{"formula": "Pd4CuGa", "sg": "Cmmm", "xc": "r2SCAN", "energy of formation [eV/atom]": -0.40}
{"formula": "alpha-Sr2VO4", "sg": "I4/mmm", "xc": "r²SCAN, from the optical spectrum", "plasma energy of the free electrons [eV]": 2.23}
{"formula": "Au2BaS3SeSn", "sg": "P1", "xc": "HSE06", "calculated band gap [eV]": 1.47}
{"formula": "NiPdAl", "sg": "P4/nmm", "xc": "r2SCAN", "remark": "metallic, and in good metals electrons carry most of the heat", "bulk over shear modulus": 5.56, "longitudinal sound speed [km/s]": 5.10, "transverse sound speed [km/s]": 1.94, "mean sound speed [km/s]": 2.20, "Debye temperature [K]": 277, "minimum lattice thermal conductivity [W/(m K)]": 0.90}
{"formula": "AlMg3Sr", "sg": "P21/m", "xc": "r2SCAN", "colour CIELAB (L*)": 87, "colour CIELAB (a*)": 0.00, "colour CIELAB (b*)": -1, "colour CIELAB (C*)": 1}
{"formula": "Bi3Al3W2Se13", "sg": "P312", "case": "no spin", "xc": "HSE06+D3", "energy of formation [eV/atom]": -0.58}
{"formula": "TaRuTe4", "sg": "Pmn21", "xc": "r²SCAN+rVV10", "elastic constant (C11) [GPa]": 95.3, "elastic constant (C12) [GPa]": 46.1, "elastic constant (C13) [GPa]": 29.0, "elastic constant (C22) [GPa]": 116, "elastic constant (C23) [GPa]": 19.9, "elastic constant (C33) [GPa]": 39.0}
{"formula": "HfMgPd2", "sg": "P4/mmm", "xc": "MACE-MPA-0 (machine-learned potential)", "lowest optical phonon at the zone centre (negative if imaginary) [cm⁻¹]": 89.31}
{"formula": "delafossite AgInO2", "sg": "R-3m", "case": "interstitial H, in equilibrium with the phases into which the crystal would decompose", "xc": "r²SCAN with HSE06 band edges", "formation energy with Fermi level at valence band top (charge +1) [eV]": 0.33, "formation energy with Fermi level at valence band top (charge 0) [eV]": 1.88}
{"formula": "C15H18N4", "sg": "P-1", "xc": "r²SCAN+rVV10 shifted to the HSE06 gap", "refractive index at long wavelengths": 2.01, "electronic permittivity": 4.03, "refractive index at 589 nm": 2.52, "birefringence at long wavelengths": 0.985, "birefringence at 589 nm": 2.040, "onset of direct absorption at 1 per μm [eV]": 2.34}
{"formula": "scandium oxide bromide (ScOBr)", "sg": "Pmmn", "xc": "r²SCAN+rVV10", "electrons per atom (filled shells, Sc 3d)": 1.2, "band centre from the valence band top (filled shells, Sc 3d) [eV]": -2.92, "electrons per atom (filled shells, O 2p)": 5.0, "band centre from the valence band top (filled shells, O 2p) [eV]": -3.11, "electrons per atom (filled shells, Br 4p)": 5.4, "band centre from the valence band top (filled shells, Br 4p) [eV]": -1.27}
{"formula": "wurtzite ZnSe", "sg": "P63mc", "case": "Br on Se's site, in the growth that favours it most", "xc": "r²SCAN with HSE06 band edges", "formation energy with Fermi level at valence band top (charge +1) [eV]": -0.99, "formation energy with Fermi level at valence band top (charge 0) [eV]": 1.44, "formation energy with Fermi level at valence band top (charge -1) [eV]": 4.36}
{"formula": "BrCl2Fe", "sg": "C2/c", "xc": "r²SCAN+U+rVV10", "highest vibration at Γ, without the longitudinal shift [cm⁻¹]": 336, "share of the strongest infrared line in the strength of all [%]": 40, "strength of the strongest infrared line [km/mol per formula unit]": 344, "strength per volume of all the infrared lines [km/mol per Å³]": 8.02}
{"formula": "Gd6MoO12(21-34) slab", "sg": "R-3", "case": "terminated by GdO2 over Gd4MoO8", "xc": "r2SCAN", "outer atoms move out from slab middle (Gd) [Å]": -0.21}
{"formula": "B5Be6CsNa2O15", "sg": "C2", "case": "at 300 kelvin", "xc": "r2SCAN", "frequency below which heat is carried (50%) [cm-1]": 340, "frequency below which heat is carried (90%) [cm-1]": 597}
{"formula": "Na2O7TeU", "sg": "Ama2", "xc": "r²SCAN + SOC", "valence spin splitting [meV]": 23, "valence spin splitting coefficient α [eV Å]": 0.17, "conduction spin splitting [meV]": 63}
{"formula": "Hf3Te2", "sg": "I4/mmm", "xc": "rVV10", "density of states within about 0.2 eV of the Fermi level [states/eV per atom]": 0.564}
{"formula": "CdCu2SnTe4", "sg": "I-42m", "case": "Mg dopant on a Cu site, at the defect's most favorable μ limit", "xc": "r²SCAN+rVV10 with HSE06 band edges", "formation energy with Fermi level at valence band top (charge +1) [eV]": 0.12, "formation energy with Fermi level at valence band top (charge 0) [eV]": 0.81}
{"formula": "orthorhombic europous iodide", "sg": "Pbca", "xc": "r²SCAN+rVV10", "sizes of spin moments (with spin-orbit coupling, Eu) [μB]": 6.92, "net spin moment (with spin-orbit coupling) [μB per formula unit]": 6.98}
{"formula": "pyrite-type magnesium ditelluride", "sg": "Pa-3", "case": "start: HSE06", "xc": "G0W0@HSE06 (with r²SCAN's spin-orbit coupling added)", "least direct gap by G0W0 from HSE06 with spin-orbit coupling [eV]": 2.22, "excess of the least direct gap over the band gap by G0W0 from HSE06 with spin-orbit coupling [eV]": 0.00}
{"formula": "a-Hf0.7Ta0.3O1.84N0.2/gallium nitride interface", "xc": "r²SCAN with hybrid band edges", "remark": "a learned potential made the glass; this method failed a lab check: barrier for electrons", "electron barrier [eV]": 1.264}
{"formula": "BrCsHg", "sg": "Fmmm", "xc": "HSE06", "calculated least direct gap [eV]": 2.33, "calculated band gap with spin-orbit coupling [eV]": 1.05, "calculated least direct gap with spin-orbit coupling [eV]": 2.28}
{"formula": "Al8Cd7Sb8SnTe8", "sg": "P1", "xc": "a fit to the RPA's screening (on r²SCAN's bands)", "inverse range of the screening [Å⁻¹]": 1.13}
{"formula": "GaRh2Y", "sg": "R-3m", "xc": "r2SCAN", "states at the Fermi level [per eV per atom]": 0.44}